[PBEsol] GaTi₄C₂S [P6̄m2, no. 187]: c33 = 312.2 GPa, c44 = 137.0 GPa, Voigt-Reuss-Hill Poisson ratio ν_VRH = 0.189, isotropic aggregate VP = 8.121 km/s, vt (polycrystal) = 5.030 km/s, elastic Debye temperature θD = 707.1 K
[HSE06] Y₅In intermetallic [P4/mmm, no. 123]: c33 = 54.28 GPa, c44 = 34.10 GPa, Voigt-Reuss-Hill Poisson ratio ν_VRH = 0.287, isotropic aggregate VP = 3.821 km/s, vt (polycrystal) = 2.087 km/s, elastic Debye temperature θD = 219.6 K
[PBEsol] cesium lithium aluminum hydride (Cs₂LiAlH₆) [P3̄m1, no. 164]: c33 = 66.76 GPa, c44 = 9.50 GPa, max. Γ phonon freq. (computed cell) = 1437 cm⁻¹, Voigt-Reuss-Hill Poisson ratio ν_VRH = 0.218, isotropic aggregate VP = 3.411 km/s, vt (polycrystal) = 2.049 km/s
[PBEsol] NiTa₃Nb₂Ru₆ intermetallic [P4mm, no. 99]: c33 = 263.4 GPa, c44 = 84.16 GPa, Voigt-Reuss-Hill Poisson ratio ν_VRH = 0.383, isotropic aggregate VP = 5.122 km/s, vt (polycrystal) = 2.229 km/s, elastic Debye temperature θD = 304.2 K
[PBEsol] ruthenium telluride (Ru₂Te₃) [R3̄, no. 148]: c33 = 120.9 GPa, c44 = 34.74 GPa, Voigt-Reuss-Hill Poisson ratio ν_VRH = 0.405, isotropic aggregate VP = 3.481 km/s, vt (polycrystal) = 1.392 km/s, elastic Debye temperature θD = 167.9 K
[PBE+D3] Nb2AlC MAX phase [P63/mmc]: c33 = 314 GPa, c44 = 153 GPa, c66 = 115 GPa
[HSE06] zirconium hafnium copper nitride (ZrHf₂CuN) [P4/mmm, no. 123]: c33 = 338.3 GPa, c44 = 86.43 GPa, Voigt-Reuss-Hill Poisson ratio ν_VRH = 0.237, isotropic aggregate VP = 5.391 km/s, vt (polycrystal) = 3.166 km/s, elastic Debye temperature θD = 408.4 K
[rVV10] Ba₄PdCuZn₂ intermetallic [P6̄m2, no. 187]: c33 = 21.26 GPa, c44 = 5.15 GPa, Voigt-Reuss-Hill Poisson ratio ν_VRH = 0.324, isotropic aggregate VP = 2.386 km/s, vt (polycrystal) = 1.217 km/s, elastic Debye temperature θD = 121.5 K